HSE06+D3 run on indium antimonate (Cmmm, No. 65) finished: conventional cell volume (Z = 2) = 144.1 Å³
r2SCAN+rVV10 run on C19H14Cl2N2O (P-1, No. 2) finished: conventional cell volume (Z = 2) = 766.8 Å³
DFT-r2SCAN run on AgPuTiS4 (Imma, No. 74) finished: conventional cell volume (28 atoms) = 627.2 Å³, volume per atom = 22.40 Å³
DFT-PBE run on K2NaYF6 (Fm-3m, No. 225) finished: conventional cell volume = 704.4 Å³, number of formula units Z = 4, volume per atom = 17.61 Å³